Computed values

Calculations on TiTaO4 (space group Cmmm) with r²SCAN+U yield a mean Bader charge (Ti) of 2.12 e, a mean Bader charge (Ta) of 3.03 e and a mean Bader charge (O) of -1.29 e.
With DFT-r2SCAN, we obtain for Mn₃Si₂Se₆ (space group P3̄1c) a bulk over shear modulus of 1.66, a longitudinal sound speed of 4.24 km/s, a transverse sound speed of 2.45 km/s, a mean sound speed of 2.72 km/s, a Debye temperature of 287 K and a minimum lattice thermal conductivity of 0.64 W/(m K).
Calculations on Cu₂Hg₂SnO₅ (space group P1) with r²SCAN+rVV10 yield a largest atomic moment of 0.59 μB, a magnetisation of 0.00 T, a size of the spin polarisation at Fermi level of 0.00 % and a lead of parallel spins over the best other order of -66 meV per magnetic atom.
With DFT-HSE06, we obtain for KLiCdSe₂ (space group I4̄m2) a calculated band gap of 2.36 eV.